Simulation summary

K₃OI in No. 221, temperature: 300
functional: r2SCAN
lattice thermal conductivity along c at 300 K by the Boltzmann equation in r2SCAN: 0.86 W/(m K)

PtSnO4 in P2/m, temperature: 300
functional: r2SCAN
lattice thermal conductivity along c at 300 K by the Boltzmann equation in r2SCAN: 21.60 W/(m K)

Al5P3Se3 in Cm, temperature: 300, grain: 20
functional: r2SCAN
lattice thermal conductivity along c at 300 K by the Boltzmann equation in r2SCAN: 17.99 W/(m K)

AlSi2C2N in P3m1, temperature: 300, grain: 20
functional: r2SCAN
lattice thermal conductivity along c at 300 K by the Boltzmann equation in r2SCAN: 174.81 W/(m K)

MgTe₉ in No. 5, temperature: 300
functional: r2SCAN+rVV10
lattice thermal conductivity along c at 300 K by the Boltzmann equation in r2SCAN: 0.65 W/(m K)

WMoS₄ in No. 187, temperature: 300
functional: r2SCAN+rVV10
lattice thermal conductivity along c at 300 K by the Boltzmann equation in r2SCAN: 1.76 W/(m K)

MoBSe₃ in No. 164, temperature: 300
functional: r2SCAN+rVV10
lattice thermal conductivity along c at 300 K by the Boltzmann equation in r2SCAN: 1.11 W/(m K)

TiGeO₄ in No. 65, temperature: 300
functional: r2SCAN+rVV10
lattice thermal conductivity along c at 300 K by the Boltzmann equation in r2SCAN: 31.36 W/(m K)